| Crystal | Space group | Method | B/G | Longitudinal sound velocity [km s⁻¹] | Speed of sound (transverse waves) [km s⁻¹] | Average sound speed v_avg [km s⁻¹] | θ_Debye [K] | κL,min [W/(m K)] |
|---|---|---|---|---|---|---|---|---|
| CH3KO4S | #14 | r²SCAN+rVV10 | 1.92 | 4.11 | 2.28 | 2.54 | 337 | 0.96 |